Within r2SCAN meta-GGA, Fe₇Ir (No. 229) is found to have a one-dimensional rms displacement of Fe atoms at 0 K of 0.039 Å and a one-dimensional rms displacement of Ir atoms at 0 K of 0.026 Å.

AgAlCl5 (C2/c) was studied in r2SCAN+rVV10, where its electron effective mass along [001] equals 0.84 m_0.